Ca3V2O8 [C2/m], Fe substituting for Ca (site 1 of 2), 1 in 12 by HSE06 hybrid DFT (remark: doubtful: the cell's symmetry or starting geometry may have kept it from a lower structure) -> average distance from the impurity site to the 6 nearest atoms 2.221 Å
majindeite (Mg2Mo3O8), lanthanum incorporated on the molybdenum sublattice (La_Mo), substituted fraction x = 1/6 by r2SCAN meta-GGA (remark: doubtful: a label or description may not fit the structure that was computed) -> average distance from the impurity site to the 6 nearest atoms 2.409 Å